1. SrV4N4 (space group I4/m, #87): r²SCAN unit cell volume 199.4 Å³, number of atoms in the cell 18, volume per atom 11.08 Å³
2. CaMgZn (space group Amm2): r²SCAN cell volume (24 atoms) 566.6 Å³, volume per atom 23.61 Å³
3. Ag2ZnCoF6 (space group P21/c, #14): r2SCAN+U unit cell volume 249.6 Å³, number of formula units Z 2, volume per atom 12.48 Å³
4. VMn (space group Pm-3m, #221): GGA-PBEsol unit cell volume (Z = 1) 22.83 Å³, volume per atom 11.41 Å³
5. TaTiRu2 (space group P4/mmm, #123): PET-OMat-S (machine-learned potential) conventional cell volume 61.24 Å³, number of formula units Z 1
6. Cd2Zn2S3Se (space group Pm, #6): r²SCAN volume of the unit cell 185.1 Å³, number of formula units Z 1, volume per atom 23.13 Å³
7. TbTiTaN4 (space group Pnma, #62): r²SCAN cell volume 644.6 Å³, number of formula units Z 8
8. NaAmBO3 (space group C2/m, #12): r²SCAN unit cell volume (24 atoms) 294.0 Å³